Computed values

monoclinic C10H18N2O6Zn2 (space group P21/c, No. 14) was studied in r²SCAN+rVV10, where its vibrational entropy at 50 K equals 34 J/(mol K), its vibrational entropy at 100 K equals 99 J/(mol K), its vibrational entropy at 200 K equals 232 J/(mol K), its vibrational entropy at 298 K equals 350 J/(mol K), its vibrational entropy at 600 K equals 665 J/(mol K) and its vibrational entropy at 1000 K equals 999 J/(mol K).

hexagonal cesium tetrafluoroaluminate (CsAlF4) (space group P-62m, No. 189) was studied in DFT-r2SCAN, where its vibrational entropy at 50 K equals 20.4 J/(mol K), its vibrational entropy at 100 K equals 52.2 J/(mol K), its vibrational entropy at 200 K equals 109.2 J/(mol K), its vibrational entropy at 298 K equals 154.2 J/(mol K), its vibrational entropy at 600 K equals 247.2 J/(mol K) and its vibrational entropy at 1000 K equals 321.0 J/(mol K).

Within DFT-r2SCAN, Na2CoSe2 (space group Ibam) is found to have a vibrational entropy at 50 K of 26.0 J/(mol K), a vibrational entropy at 100 K of 74.0 J/(mol K), a vibrational entropy at 200 K of 145.5 J/(mol K), a vibrational entropy at 298 K of 192.0 J/(mol K), a vibrational entropy at 600 K of 277.5 J/(mol K) and a vibrational entropy at 1000 K of 340.5 J/(mol K).

monoclinic Hf3N2O3 (space group Cm, No. 8) was studied in DFT-r2SCAN, where its vibrational entropy at 50 K equals 11.2 J/(mol K), its vibrational entropy at 100 K equals 41.6 J/(mol K), its vibrational entropy at 200 K equals 104.8 J/(mol K), its vibrational entropy at 298 K equals 159.2 J/(mol K), its vibrational entropy at 600 K equals 277.6 J/(mol K) and its vibrational entropy at 1000 K equals 374.4 J/(mol K).